Computed values

formula & symmetry & case & theory & remark & result \\
\hline
Ac2O3 & P-3m1 & - & r²SCAN & - & 50 K vibrational entropy 17.5 J/(mol K); 100 K vibrational entropy 49.5 J/(mol K); 200 K vibrational entropy 105.0 J/(mol K); 298 K vibrational entropy 146.5 J/(mol K); 600 K vibrational entropy 227.5 J/(mol K); 1000 K vibrational entropy 290.0 J/(mol K) \\
ScNi2Si3 & I4/mmm & - & PBEsol+DMFT & - & Sommerfeld coefficient 6.870 mJ/(mol K²) \\
BaRh3Sn2 & P6/mmm & -2% biaxial strain in the (11-20) plane & PBEsol+DMFT & - & Sommerfeld coefficient 6.096 mJ/(mol K²) \\
Nb3GaC & Cmcm & - & PBEsol+DMFT & - & Sommerfeld coefficient 6.420 mJ/(mol K²) \\
Ba5Ca & P4/mmm & - & r²SCAN & - & atomization energy per atom 2.05 eV atom⁻¹; DOS at the Fermi level 0.77 per eV per atom; Sommerfeld parameter γ from the bare DOS at EF 10.92 mJ/(mol K²); theoretical density 3.18 g/cm^3 \\
V3RhC & C2/m & - & r²SCAN & - & E above hull 113 meV/atom; atomization energy per atom 5.82 eV atom⁻¹; DOS at the Fermi level 0.83 per eV per atom; Sommerfeld parameter γ from the bare DOS at EF 9.75 mJ/(mol K²); theoretical density 7.38 g/cm^3 \\
Sc8Ni2Al & C2/m & - & r²SCAN & - & E above hull 74 meV/atom; atomization energy per atom 4.33 eV atom⁻¹; DOS at the Fermi level 0.81 per eV per atom; Sommerfeld parameter γ from the bare DOS at EF 21.0 mJ/(mol K²); theoretical density 3.61 g/cm^3 \\
Ba3Mg2Zn4 & C2/m & - & r²SCAN & - & E above hull 57 meV/atom; atomization energy per atom 1.84 eV atom⁻¹; DOS at the Fermi level 0.68 per eV per atom; Sommerfeld parameter γ from the bare DOS at EF 14.31 mJ/(mol K²); theoretical density 4.36 g/cm^3 \\
Zn2SnSiN4 & I-4 & element: Sn & harmonic phonons in HSE06 (as a correction to r²SCAN's) & - & ω_upper/ω_lower of the lowest phonon gap (HSE06, 1 if none) 1.33; HSE06 zero-point energy 80.7 meV/atom; S_vib (298 K, HSE06) 132.8 J/(mol K); HSE06 harmonic constant-volume heat capacity CV at 298 K 137.6 J/(mol K); centroid of the Sn partial vibrational density of states (VDOS) in HSE06 199 cm-1; average force constant of tin (HSE06) 404 N/m \\
NiRh18Zn10B8 & P4/mbm & - & r²SCAN & - & E above hull 26 meV/atom; atomization energy per atom 4.95 eV atom⁻¹; DOS at the Fermi level 0.28 per eV per atom; Sommerfeld parameter γ from the bare DOS at EF 24.8 mJ/(mol K²); theoretical density 9.87 g/cm^3 \\
MgYPdRh & F-43m & - & r²SCAN & - & lowest ω_opt(Γ) (< 0 if imaginary) 113.7 cm-1; mean linear expansion coefficient α at 300 K 12.79 10⁻⁶/K; thermodynamic Grüneisen parameter γth at 300 K 1.878; molar heat capacity at constant pressure and 300 K 98.28 J/(mol K); S(298.15 K) 146.96 J/(mol K) \\
Ni3Co2 & Cmmm & - & PBEsol+DMFT & - & Sommerfeld coefficient 81.85 mJ/(mol K²) \\
ZnPdPt2O6 & Cmmm & - & r²SCAN & - & molar heat capacity at constant volume at 50 K 28 J/(mol K); molar heat capacity at constant volume at 100 K 73 J/(mol K); molar heat capacity at constant volume at 200 K 139 J/(mol K); molar heat capacity at constant volume at 298 K 181 J/(mol K); molar heat capacity at constant volume at 600 K 228 J/(mol K); molar heat capacity at constant volume at 1000 K 241 J/(mol K) \\
amorphous 65.8In2O3-29.1SnO2-5.1Ga2O3 (mol%) & - & - & r²SCAN+rVV10 & a learned potential made the glass & vibrational entropy S_vib at 300 K 2.63 k_B per atom; zero-point energy 62.2 meV/atom \\
Y5AlS4 & I4/m & - & r²SCAN & - & E above hull 34 meV/atom; atomization energy per atom 5.48 eV atom⁻¹; DOS at the Fermi level 0.30 per eV per atom; Sommerfeld parameter γ from the bare DOS at EF 7.0 mJ/(mol K²); theoretical density 4.44 g/cm^3 \\
V5Mo4Cr & P4/mmm & - & r²SCAN & - & E above hull 28 meV/atom; atomization energy per atom 5.02 eV atom⁻¹; DOS at the Fermi level 0.75 per eV per atom; Sommerfeld parameter γ from the bare DOS at EF 17.7 mJ/(mol K²); theoretical density 8.18 g/cm^3 \\
AgScSe2 & P-3m1 & - & r²SCAN & - & 50 K vibrational entropy 27.2 J/(mol K); 100 K vibrational entropy 67.6 J/(mol K); 200 K vibrational entropy 125.6 J/(mol K); 298 K vibrational entropy 163.2 J/(mol K); 600 K vibrational entropy 231.6 J/(mol K); 1000 K vibrational entropy 282.0 J/(mol K) \\
amorphous 59SiO2–31.7MgO–6La2O3–3.3K2O (mol%) & - & - & r²SCAN+rVV10 & a learned potential made the glass & vibrational entropy S_vib at 300 K 2.01 k_B per atom; zero-point energy 88.7 meV/atom \\
amorphous Si0.69Ba0.31O0.676N0.676 & - & - & r²SCAN+rVV10 & a learned potential made the glass & vibrational entropy S_vib at 300 K 2.08 k_B per atom; zero-point energy 91.1 meV/atom \\
Ba2IrCuN & P4/mmm & - & r²SCAN+rVV10 & - & E above hull 36 meV/atom; atomization energy per atom 4.62 eV atom⁻¹; DOS at the Fermi level 0.37 per eV per atom; Sommerfeld parameter γ from the bare DOS at EF 4.40 mJ/(mol K²); theoretical density 7.43 g/cm^3; formation energy with SOC -0.420 eV atom⁻¹ \\
SrPdAl6 & P4/mmm & - & r²SCAN & - & E above hull 0.0 meV/atom; atomization energy per atom 3.86 eV atom⁻¹; DOS at the Fermi level 0.24 per eV per atom; Sommerfeld parameter γ from the bare DOS at EF 4.64 mJ/(mol K²); theoretical density 3.70 g/cm^3 \\
TiTaGe & P-62m & - & r²SCAN & - & E above hull 42 meV/atom; atomization energy per atom 6.03 eV atom⁻¹; DOS at the Fermi level 0.56 per eV per atom; Sommerfeld parameter γ from the bare DOS at EF 3.96 mJ/(mol K²); theoretical density 10.26 g/cm^3; formation energy with SOC -0.522 eV atom⁻¹ \\
Tl2CuGeCl6 & Fm-3m & - & r²SCAN & - & E above hull 29 meV/atom; atomization energy per atom 2.96 eV atom⁻¹; DOS at the Fermi level 0.13 per eV per atom; Sommerfeld parameter γ from the bare DOS at EF 3.0 mJ/(mol K²); theoretical density 5.19 g/cm^3; formation energy with SOC -0.952 eV atom⁻¹ \\
Ca2CrNbO6 & P21/c & - & r²SCAN+U, quasi-harmonic to first order, at constant pressure, with the electrons' part, if any & - & r2SCAN+U isobaric heat capacity at 300 K 195 J/(mol K) \\
Rh2Pt8Ag & C2/m & - & r²SCAN & - & E above hull 33 meV/atom; atomization energy per atom 5.38 eV atom⁻¹; DOS at the Fermi level 1.26 per eV per atom; Sommerfeld parameter γ from the bare DOS at EF 32.7 mJ/(mol K²); theoretical density 18.61 g/cm^3; formation energy with SOC 0.003 eV atom⁻¹ \\
Ta4SeS & P4mm & - & r²SCAN+rVV10 & - & E above hull 30 meV/atom; atomization energy per atom 7.14 eV atom⁻¹; DOS at the Fermi level 0.59 per eV per atom; Sommerfeld parameter γ from the bare DOS at EF 8.34 mJ/(mol K²); theoretical density 12.93 g/cm^3; formation energy with SOC -0.619 eV atom⁻¹ \\
ScPuSe2 & R-3m & - & r²SCAN & - & E above hull 2 meV/atom; atomization energy per atom 4.97 eV atom⁻¹; DOS at the Fermi level 0.93 per eV per atom; Sommerfeld parameter γ from the bare DOS at EF 8.76 mJ/(mol K²); theoretical density 8.12 g/cm^3; formation energy with SOC -1.848 eV atom⁻¹ \\
Ag2HfSn & P4/mmm & - & r²SCAN & - & E above hull 106 meV/atom; atomization energy per atom 3.93 eV atom⁻¹; DOS at the Fermi level 0.37 per eV per atom; Sommerfeld parameter γ from the bare DOS at EF 3.48 mJ/(mol K²); theoretical density 10.82 g/cm^3; formation energy with SOC -0.090 eV atom⁻¹ \\
Pt4GaAl & Cmcm & - & r²SCAN & - & E above hull 59 meV/atom; atomization energy per atom 5.54 eV atom⁻¹; DOS at the Fermi level 0.37 per eV per atom; Sommerfeld parameter γ from the bare DOS at EF 5.16 mJ/(mol K²); theoretical density 16.26 g/cm^3; formation energy with SOC -0.644 eV atom⁻¹ \\
BaFe2P2 & I4/mmm & - & r²SCAN & - & E above hull 0.0 meV/atom; atomization energy per atom 4.44 eV atom⁻¹; DOS at the Fermi level 0.13 per eV per atom; Sommerfeld parameter γ from the bare DOS at EF 1.50 mJ/(mol K²); theoretical density 5.35 g/cm^3 \\
AgCuGeSe3 & Cc & - & r²SCAN & - & molar heat capacity at constant volume at 50 K 61.2 J/(mol K); molar heat capacity at constant volume at 100 K 106.8 J/(mol K); molar heat capacity at constant volume at 200 K 135.6 J/(mol K); molar heat capacity at constant volume at 298 K 142.8 J/(mol K); molar heat capacity at constant volume at 600 K 148.2 J/(mol K); molar heat capacity at constant volume at 1000 K 148.8 J/(mol K) \\
MgAsS3 & C2/m & - & r²SCAN+rVV10 & - & 50 K vibrational entropy 10.5 J/(mol K); 100 K vibrational entropy 38.5 J/(mol K); 200 K vibrational entropy 93.5 J/(mol K); 298 K vibrational entropy 135.0 J/(mol K); 600 K vibrational entropy 216.5 J/(mol K); 1000 K vibrational entropy 279.0 J/(mol K) \\